First-principles data

1. AlS (space group P2/m), temperature: 300: r²SCAN c-axis lattice thermal conductivity at room temperature from the Boltzmann transport equation with r2SCAN 2.74 W/m·K
2. Be<sub>2</sub>MgSe<sub>3</sub> (space group Cmc2<sub>1</sub>), temperature: 300, grain: 20: r²SCAN c-axis lattice thermal conductivity at room temperature from the Boltzmann transport equation with r2SCAN 21.29 W/m·K
3. SnHfO<sub>4</sub> (space group P2/c), temperature: 300: r²SCAN c-axis lattice thermal conductivity at room temperature from the Boltzmann transport equation with r2SCAN 17.93 W/m·K
4. ilmenite-type MgGeO3 (space group R-3), temperature: 300: r²SCAN c-axis lattice thermal conductivity at room temperature from the Boltzmann transport equation with r2SCAN 14.70 W/m·K, increase in κ<sub>L</sub> from natural abundance to isotopically pure at room temperature in r2SCAN 2.8 %
5. In<sub>2</sub>HgO<sub>4</sub> (space group Fd-3m), temperature: 300, grain: 20: r2SCAN+rVV10 c-axis lattice thermal conductivity at room temperature from the Boltzmann transport equation with r2SCAN 4.13 W/m·K
6. Pb7Bi4Te13 (space group P-1), temperature: 300: r2SCAN+rVV10 c-axis lattice thermal conductivity at room temperature from the Boltzmann transport equation with r2SCAN 0.60 W/m·K
7. Al2BiSb (space group R3m), temperature: 300: r2SCAN+rVV10 c-axis lattice thermal conductivity at room temperature from the Boltzmann transport equation with r2SCAN 18.39 W/m·K
8. GeSi8As7 (space group P2/m), temperature: 300: r²SCAN c-axis lattice thermal conductivity at room temperature from the Boltzmann transport equation with r2SCAN 4.21 W/m·K